Simulation summary

compound  space group  method  remark  result
LiCu4In  F-43m  PET-MAD-S 1.6 (machine-learned potential)  -  volume of the conventional unit cell 331.0 Å³; number of formula units Z 4
TiHfGa6  P4/mmm  SOGGA  -  cell volume V 125.5 Å³; number of formula units Z 1
InGaAl2Sb4  P-4m2  DFT (PBE)  -  unit cell volume 252.6 Å³; number of formula units Z 1; volume per atom 31.57 Å³
K2GaSbBr6  R3  r2SCAN+rVV10  -  unit cell volume (hexagonal axes, Z = 3) 1039 Å³
UTcC2  Pnma  MACE-MPA-0 (machine-learned potential)  -  unit cell volume 197.4 Å³; number of atoms in the cell 16
Na2SnS3  Cc  r2SCAN meta-GGA  -  unit cell volume (24 atoms) 588.5 Å³
rock-salt scandium(III) nitride  Fm-3m  TPSS  -  volume of the unit cell 91.92 Å³; number of formula units Z 4
CaTi2Au3  P4/mmm  r2SCAN meta-GGA  doubtful  volume of the unit cell (6 atoms) 114.9 Å³
VP6O12  R-3  r2SCAN meta-GGA  -  cell volume (hexagonal axes) 841.9 Å³; number of atoms in the cell 57
InGaAsSb  R3m  DFT (PBE)  -  volume of the unit cell (hexagonal axes) 356.3 Å³; number of formula units Z 3
RbHgNiF6  F-43m  r2SCAN+U  -  conventional cell volume 569.9 Å³; number of atoms in the cell 36
SrPbFe2O6  Fm-3m  r2SCAN+rVV10  -  unit cell volume (40 atoms) 450.8 Å³
CsAgSe  P63/mmc  PET-MAD-S 1.6 (machine-learned potential)  -  volume of the unit cell (6 atoms) 195.5 Å³
K2SrBr3Cl  P-4  r2SCAN meta-GGA  -  cell volume (56 atoms) 1768 Å³
Cu2HgSiS4  Pc  DFT (PBEsol)  -  volume of the conventional unit cell (16 atoms) 300.6 Å³
NiAg7  Fm-3m  DFT (PBEsol)  -  cell volume (32 atoms) 507.7 Å³
K3AgTe2  R-3c  r2SCAN meta-GGA  -  unit cell volume (hexagonal axes) 1517 Å³; number of atoms in the cell 36
Cu2InGaSe4  I-4  r2SCAN meta-GGA  -  volume of the conventional unit cell (16 atoms) 370.7 Å³; volume per atom 23.17 Å³
Ti2Pt2Co3Cu  Pm  PET-OMat-S (machine-learned potential)  -  unit-cell volume (Z = 1) 105.6 Å³
TaV4Al3  Pmmm  r2SCAN meta-GGA  -  unit cell volume 119.4 Å³; number of atoms in the cell 8; volume per atom 14.93 Å³
MgCd4Se5  I-4m2  BEEF-vdW  -  cell volume V 596.9 Å³; number of formula units Z 2; volume per atom 29.85 Å³
K2AgSbBr6  Fm-3m  r2SCAN meta-GGA  -  unit cell volume (40 atoms) 1378 Å³
HfZr2Sb2  P4/mbm  r2SCAN meta-GGA  -  unit cell volume (10 atoms) 224.8 Å³
Li2Sn  Cmcm  r2SCAN meta-GGA  -  volume of the conventional unit cell 223.7 Å³; number of formula units Z 4
Be3Hf2O7  P-421m  r2SCAN meta-GGA  -  volume of the unit cell 217.2 Å³; number of atoms in the cell 24
Ca3ScAlSb4  Cc  r2SCAN meta-GGA  -  volume of the unit cell 4231 Å³; number of formula units Z 16
awaruite (FeNi3)  -  rev-vdW-DF2  -  unit cell volume (4 atoms) 43.60 Å³
NbPt2Ni  I4/mmm  r2SCAN meta-GGA  -  unit-cell volume (8 atoms) 116.2 Å³
KSe8  I-4m2  MACE-MPA-0 (machine-learned potential)  -  cell volume V (Z = 2) 657.2 Å³
Ge3MoO6  P-31c  r2SCAN+U  -  cell volume V (40 atoms) 618.0 Å³; volume per atom 15.45 Å³
Al2PAs  R3m  WC  -  cell volume V (hexagonal axes) 260.2 Å³; number of formula units Z 3
LaZrAg2Sb2  P-3m1  r2SCAN meta-GGA  -  unit cell volume (6 atoms) 143.5 Å³